Calculated properties

Al₄ThTb (space group P6/mmm, No. 191), interstitial hydrogen by r²SCAN (remark: 4f moments left out) -> H binding energy (one added atom) 0.30 eV, excess volume of the cell with one added H atom over the pristine cell -1.9 Å3, difference in total cell magnetic moment (with minus without one interstitial H atom) 0.00 μB
TiHf₂CN₂ (space group P3m1, No. 156), neutral hafnium on the titanium site (next to 6 N), 36-atom simulation cell by GGA-PBE -> electronic DOS in a window of about ±0.4 eV centered on the Fermi energy 0.279 states/eV per atom
AgMg₂La (space group Fm3̄m, No. 225) by r²SCAN -> E_form -0.09 eV/atom
MgO (space group Fm-3m), -1.6% uniaxial strain along [001] by rigid-ion Morse (force field) -> strain energy 1.963 meV/atom, uniaxial stress σ (positive in tension) -4.239 GPa
Li₃As (space group P6₃/mmc, No. 194) by PBE+D3(BJ) -> electron band mass 0.29 m₀
InCsO₂ (space group I4̄2d, No. 122) by r²SCAN -> volume per atom 21.1 Å³/atom
alpha-MoB2 (space group P6/mmm), at 5 GPa by DFT-LDA (remark: without LO-TO splitting) -> highest phonon wavenumber at q = 0 (without LO–TO splitting) 875 1/cm
Li3YSb2 (space group P-3m1) by HSE -> theoretical direct gap E_g^dir 1.35 eV, crystal density 4.63 g/cc, energy relative to competing phases -23 meV/atom
WLiK₂Sb₃O₁₂ (space group P312, No. 149) by r²SCAN -> volume per atom 15.5 Å³/atom
CaLi₂SiO₄ (space group I4̄2m, No. 121) by HSE06@PBE -> theoretical VBM–CBM gap 7.21 eV
Ca₃BN₃ (space group P4/mmm, No. 123), ε_biax = -1.2% in the (001) plane by GGA-PBEsol -> lowest Γ-point phonon frequency excluding acoustic modes (imaginary reported as negative) 105.9 1/cm
In₂BaSb₂ (space group P6₃/mmc, No. 194) by r2SCAN+rVV10 -> E_form -0.66 eV/atom